First-principles data

crystal; space group; case; measured; method; remark; result
Sc3FeSn3; C2/m; -; -; r2SCAN meta-GGA; -; heat of formation -0.49 eV atom⁻¹
Ca2RuCu3Ge4; P-4m2; -; -; r2SCAN meta-GGA; metallic, and in good metals electrons carry most of the heat; "vt 2.33 km/s; vm 2.62 km/s; characteristic Debye temperature Θ 301 K; minimal lattice thermal conductivity (k_min) 0.78 W m⁻¹ K⁻¹"
ordered Sc3SiTe1.5Se0.5; P-1; neutral tellurium-on-scandium antisite (next to 1 Se, 2 Si and 3 Te), relative to the pure elements, supercell of 36 atoms; -; HSE06 hybrid DFT; doubtful: it includes the strain energy of another functional's geometry; energy of formation 2.82 eV
Mg3Ni3MnO8; R-3m; temperature: 300 K; -; r2SCAN+U; -; "median mean free path of heat-carrying phonons 50 nm; median vg (heat carriers) 4.4 km/s; thermal-conductivity-weighted median phonon lifetime 13 ps"
RuO2 on GaP(110); -; -; -; r2SCAN with HSE06 band edges; "this method failed a lab check: a barrier's change between two contacts on one III–V crystal; this method failed a lab check: a barrier's change between two nitrides or other such compounds on Si or Ge"; "n-type Schottky barrier 1.23 eV; p-type Schottky barrier 1.01 eV"
CaMn2P2; P-3m1; temperature: 300 K; -; r2SCAN meta-GGA; -; "lattice thermal conductivity 10 W m⁻¹ K⁻¹; isotopically pure lattice thermal conductivity 10 W m⁻¹ K⁻¹; lattice thermal conductivity at a crystallite size of 100 nm 6.0 W m⁻¹ K⁻¹; thermal diffusivity due to phonons 5.3 mm²/s; constant-volume heat capacity 1.94 MJ/(m³ K); heat-capacity-weighted mean anharmonic linewidth relative to frequency (%) 1.3"
Cs2CdZrO4; I-4; -; -; DFT-LDA; -; mean atomic volume 20.5 Å³ per atom
Ba2ZnO2BrCl; Cm; -; -; DFT (PBEsol); -; heat of formation -2.29 eV atom⁻¹
Sc5HfN6; C2/m; -; -; r2SCAN meta-GGA; -; maximum ρλ over the transport axes 22.9 ×10⁻¹⁶ Ω m²
ordered In1.75Ga0.25O3; C2/c; gallium-on-indium antisite, Wyckoff site 4a, (x, y, z) = (0, 0, 0), atomic chemical potentials minimizing the defect formation energy; -; r2SCAN with HSE06 band edges; -; ΔEf(q = 0) with the Fermi energy at the VBM 0.38 eV
fcc Ca; -; -; C44 = 16.3 GPa (fcc, single crystal, 295 K); revTPSS; -; "single-crystal elastic constant C33 22.6 GPa; single-crystal elastic constant C44 15.4 GPa; single-crystal elastic constant C66 15.4 GPa"
Y2ScMgN; P4/mmm; -; -; r2SCAN meta-GGA; -; "unscreened Drude ħω_p 2.45 eV; minimum unscreened ħω_p over polarizations 2.39 eV; solar absorptance at zero transmittance 54 %; light transmittance τv of a 10 nm layer 31 %; spectral width of the indefinite-permittivity range 0.00 eV"
La2O2(SO4); C2/c; calcium substitutional on lanthanum, growth conditions giving the lowest defect formation energy; -; r2SCAN with HSE06 band edges; further charges may be stable; ΔEf(q = -1) with the Fermi energy at the VBM 2.92 eV
La2Cu3AuAl4; P-4m2; -; -; r2SCAN meta-GGA; -; "ε2^inter(0.5 eV) 66; ε2^inter(0.75 eV) 44; ε2^inter(1 eV) 27; ε2^inter(1.25 eV) 23; ε2^inter(1.5 eV) 17; ε2^inter(2 eV) 13"
AgGaSiSe4; I-4; temperature: 600 K; -; r2SCAN+rVV10; -; "κL ∥ a (within one 100 nm grain) 0.77 W m⁻¹ K⁻¹; grain-interior phonon thermal conductivity parallel to b at 100 nm grain size 0.77 W m⁻¹ K⁻¹; lattice contribution to the thermal conductivity along c within one grain of size 100 nm 0.82 W m⁻¹ K⁻¹"
Pd3Ir3GeSi2; P-6; -; -; DFT (PBEsol); -; calculated band gap 0.00 eV